According to DFT (r2SCAN), CoSF [P2/m] (at 300 K) has a κ_L along a of 7.7 W/m-K, a κ_L along b of 13 W/m-K and a κ_L along c of 4.7 W/m-K.
According to DFT (r2SCAN), Cu1 Ga11 La1 [No. 12] has a principal component of the electric field gradient at the lanthanum site of 8.60 ×10²¹ V/m², a lanthanum electric field gradient (EFG) asymmetry parameter of 0.57, a magnitude of e²qQ/h at the La site of 42.8 MHz, a highest pure quadrupole resonance frequency of lanthanum of 8.87 MHz, a principal component of the electric field gradient at the copper site of 0.67 ×10²¹ V/m² and a copper electric field gradient (EFG) asymmetry parameter of 0.06.
According to DFT (LDA), Ag1 C2 Rb1 [No. 131] (remark: doubtful: it relaxed to a cell whose proportions differ from the given one's by over 8%) has a harmonic average of the effective mass of holes over crystal directions of 1.857 m_0.
According to hybrid DFT (HSE06), Ge1 Ir1 V1 [No. 216] has a calculated minimum direct band gap of 1.919 eV.
At the DFT (r2SCAN) level, Au4 Ca1 Pd1 [No. 216] shows a stiffness coefficient c11 of 152 GPa, a stiffness coefficient c12 of 96.8 GPa and a stiffness coefficient c44 of 47.7 GPa.
According to DFT (r2SCAN), O1 Zr2 [No. 162] has a shortest Zr–O bond length of 2.27 Å.
At the DFT (r2SCAN) level, As3 Mo3 Sr2 [No. 187] shows a volume-specific absorption cross-section σ_abs/V of a small sphere in H₂O (400–700 nm) of 8.5 μm²/μm³ and a volume-specific absorption cross-section σ_abs/V of a small sphere in H₂O (700–1350 nm) of 2.5 μm²/μm³.
According to DFT (r2SCAN), Ni3Au2Sn2 [R-3m] has a N(E_F) with SOC of 0.45 per eV per atom.
At the r2SCAN+rVV10 level, Bi2SnTe5 [C2] shows a crystallographic density D_x of 7.16 g/cm3, an E_hull (compound itself excluded from the hull) of 9 meV atom⁻¹ and a cohesive energy of the solid of 2.87 eV/atom.
According to r2SCAN+rVV10, a-Al2O3-HfO2 (molar ratio 90.5:9.5) (remark: a learned potential made the glass) has a Cahill-Pohl minimum thermal conductivity at 300 K of 1.4 W/m-K, a high-temperature amorphous limit of thermal conductivity (Cahill–Pohl) of 1.9 W/m-K, a longitudinal wave velocity of 7.80 km/s and a transverse sound velocity of 4.28 km/s.
At the r2SCAN+rVV10 level, Ca1 I4 Ra1 [No. 13] shows a formation energy per atom of -1.91 eV/atom.
According to HSE06 + spin-orbit coupling, Hg2 Te3 Zn1 [No. 9] has an undoped σ/τ along the least conducting axis at 300 K of 0.00068 ×10¹⁸ per Ω m s, an undoped σ/τ along the least conducting axis at 600 K of 0.067 ×10¹⁸ per Ω m s and an undoped σ/τ along the least conducting axis at 900 K of 0.37 ×10¹⁸ per Ω m s.
At the DFT (r2SCAN) level, Cu3 Pt1 Y4 [No. 25] shows an average Bader volume of Y of 17.1 Å^3, an average Bader volume of Pt of 30.8 Å^3 and an average Bader volume of Cu of 24.9 Å^3.
At the DFT (r2SCAN) level, P2 Si1 Zr1 [No. 6] shows a Re ε_r at 633 nm wavelength of 16 and an Im(ε) at 633 nm of 12.
According to B3LYP, Cr2 O8 Sr3 [No. 166] has a μ_spin(Cr) of 0.74 μ_B.
According to r2SCAN+rVV10, S3 Sb1 Y1 [No. 62] (no spin) has a crystallographic density D_x of 4.63 g/cm3 and a cohesive energy of the solid of 4.57 eV/atom.
According to DFT (r2SCAN), the (111) face of Ga1 N1 Y3 [No. 221] (outermost layer Y3Ga, subsurface N) has a workfunction of 3.58 eV.
According to r2SCAN+U, Fe1 Ni1 O3 [No. 146] has an ab-plane effective electron mass of 3.6 m_0 and a m_e* along c of 3.3 m_0.
According to r2SCAN with HSE06 band edges, a La vacancy defect (Vac_La) in double perovskite La2MgGeO6 has an emission FWHM at 300 K for electron capture in charge state -2 of 0.68 eV.
At the DFT (r2SCAN) level, Ni2 Rh3 W1 [No. 65] shows an imaginary part of the interband dielectric function at 0.5 eV of 80, an imaginary part of the interband dielectric function at 0.75 eV of 74, an imaginary part of the interband dielectric function at 1 eV of 63, an imaginary part of the interband dielectric function at 1.25 eV of 55, an imaginary part of the interband dielectric function at 1.5 eV of 52 and an imaginary part of the interband dielectric function at 2 eV of 39.
According to DFT (r2SCAN), the (112) face of B1 Nd2 Pd4 Rh2 [No. 123] has a surface energy per unit area of 1.60 J m⁻².
According to DFT (r2SCAN), Ti3IrC [Imma] has a DOS at E_F of 0.63 per eV per atom.
At the HSE06 + spin-orbit coupling level, In0.1875Al0.125Ga0.6875As/In0.1875Al0.125Ga0.6875As0.8125P0.1875, coherently strained to (001)-oriented GaAs shows a conduction-band edge of the second layer above that of the first layer of 0.0877 eV, a valence-band edge of the first layer above that of the second layer of 0.106 eV, a calculated energy gap of the first layer of 1.23 eV and a calculated energy gap of the second layer of 1.42 eV.
According to r2SCAN+U, Ni2 O9 V4 [No. 9] (remark: the magnetic order is undecided) has a maximum on-site magnetic moment of 1.65 μ_B, a saturation magnetic polarisation J_s of 0.16 T and a FM stabilisation energy against the most favourable competing order of -22 meV per magnetic atom.
Experimentally, VC (cubic, Fm-3m) has a Poisson's ratio of 0.22. At the DFT (PBEsol) level, VC [P-6m2] shows a C12 of 174.4 GPa, a C13 of 158.1 GPa, a C33 of 706.1 GPa, a C44 of 119.2 GPa, a maximum site-projected spin moment of 0.420 μ_B and a Hill-averaged Poisson ratio of 0.278.
According to DFT (r2SCAN), Ag1 Fe1 Sc3 [No. 11] has a Sc 3d electron count per atom (filled states) of 1.8, a scandium 3d band centre (filled states only, Fermi level at zero) of -1.37 eV, a Fe 3d electron count per atom (filled states) of 6.9, an iron 3d band centre (filled states only, Fermi level at zero) of -2.36 eV, an Ag 4d electron count per atom (filled states) of 9.7 and a silver 4d band centre (filled states only, Fermi level at zero) of -5.40 eV.
At the hybrid DFT (HSE06) level, LaCu5F8 [I-4m2] shows a lowest zone-centre optic mode frequency (negative when imaginary) of -58.55 cm^-1.
According to LAK, Mg1 Na1 P1 [No. 129] has a magnetization M of 0.00 Bohr magnetons per atom.
At the DFT (r2SCAN) level, Bi2 Ir1 Sc4 [No. 140] shows a total spin magnetic moment with spin-orbit coupling of 0.79 μB per formula unit.
At the SCAN level, Ag2 Pd3 S1 [No. 213] shows an average DOS within approximately ±0.4 eV of the Fermi level of 0.326 states/eV per atom.
According to r2SCAN + spin-orbit coupling, NaMg2NpO6 [R3] has a magnitude of the valence-band spin splitting of 83 meV and a magnitude of the conduction-band spin splitting of 23 meV.
At the DFT (r2SCAN) level, FeRu5Al6 [Immm] shows a DOS at E_F of 0.29 per eV per atom.